1. ZnAgIn (space group P4/nmm): PET-OMat-S (machine-learned potential) (remark: without LO-TO splitting) ω_max(Γ) 165 1/cm
2. RaCd2Sb2 (space group P-3m1), at 2 GPa: PET-MAD-S 1.6 (machine-learned potential) (remark: without LO-TO splitting) ω_max(Γ) 156 1/cm
3. NiAg (space group Pmma): r²SCAN (remark: doubtful; without LO-TO splitting) ω_max(Γ) 216 1/cm
4. ZnSnAsSb (space group I212121): r²SCAN (remark: without LO-TO splitting) ω_max(Γ) 216 1/cm